First-principles data

Ga3Cu2Er3 (space group Cmcm, #63) by linear response in r2SCAN → λe-ph 0.41
NaC6 (space group R3m, #160), spin-orbit: if heavy by linear response in r2SCAN → λe-ph 0.99
Nb6C5H (space group C2/m, #12) by linear response in r2SCAN → λe-ph 0.73